stishovite (silica) by r2SCAN → energy relative to the Pa-3 phase -400.5 meV per atom